Simulation summary

ZrS₂ (space group Pca2₁)
functional: rMS-RPBEl
unit cell volume: 245.6 Å³
number of atoms in the cell: 12
volume per atom: 20.47 Å³

LiCuF₄ (space group Cmmm)
functional: HSE06
unit cell volume (12 atoms): 129.1 Å³

Hf₃Ta₂CrN₆ (space group P3m1)
functional: PBEsol
unit-cell volume: 126.9 Å³
number of atoms in the cell: 12
volume per atom: 10.58 Å³

3C-SiC
functional: revTPSS
cell volume V (8 atoms): 82.72 Å³
volume per atom: 10.34 Å³

DyTaN₂Se (space group P3m1)
functional: r2SCAN
cell volume V (Z = 1): 78.00 Å³

Ca₂BiSbO₇ (space group Imma)
functional: SevenNet-0 (machine-learned potential)
volume of the conventional unit cell: 614.8 Å³
number of formula units Z: 4
volume per atom: 13.97 Å³

K₂MoBr₆ (space group R3̄)
functional: rVV10
conventional cell volume (hexagonal axes): 826.2 Å³
number of atoms in the cell: 27

LaN (space group P6₃/mmc)
functional: optB88-vdW
unit cell volume: 85.89 Å³
number of formula units Z: 2

RbLiPtF₆ (space group P3̄1c)
functional: r2SCAN
conventional cell volume: 296.4 Å³
number of formula units Z: 2

AgIr₂Cu (space group P4/mmm)
functional: HSE06
unit cell volume (4 atoms): 57.53 Å³

RhIr₂ (space group I4/mmm)
functional: r²SCAN+rVV10
unit cell volume (6 atoms): 83.52 Å³

Al2SbAs (space group P-4m2)
functional: RPBE
volume of the conventional unit cell: 109.0 Å³
number of formula units Z: 1

Nb2MoIr (space group Fm-3m)
functional: r2SCAN
cell volume: 261.2 Å³
number of formula units Z: 4
volume per atom: 16.33 Å³

PbTiS₃ (space group Pm3̄m)
functional: SCAN
volume of the unit cell (5 atoms): 106.7 Å³

Mg₅Cd₂O₇ (space group C2/m)
functional: PBEsol
unit-cell volume: 294.9 Å³
number of atoms in the cell: 28

La₃NbO₇ (space group Cmcm)
functional: SevenNet-0 (machine-learned potential)
unit cell volume (Z = 4): 671.3 Å³

Ba₂SrIn₂As₄ (space group C2/m)
functional: PET-MAD-S 1.6 (machine-learned potential)
unit-cell volume (18 atoms): 546.4 Å³
volume per atom: 30.36 Å³

Nb₄Zn₅ (space group I4/mmm)
functional: r2SCAN
unit-cell volume (18 atoms): 288.7 Å³

L12 ZrPt₃
functional: rSCAN
unit-cell volume (4 atoms): 65.14 Å³

TiTaW₂Mo₄ (space group P4/mmm)
functional: vdW-DF2
volume of the unit cell: 136.2 Å³
number of formula units Z: 1

Ag2PdPbO4 (space group I-4m2)
functional: MACE-MPA-0 (machine-learned potential)
conventional cell volume: 227.1 Å³
number of atoms in the cell: 16

AgAlS₂ (space group P4̄m2)
functional: r2SCAN
unit cell volume: 84.72 Å³
number of atoms in the cell: 4

willemite-type Zn₂GeO₄
functional: PBE+D3
volume of the conventional unit cell (hexagonal axes, 126 atoms): 1712 Å³

BaSnHf₂O₆ (space group P4/mmm)
functional: r2SCAN
unit cell volume (Z = 1): 141.3 Å³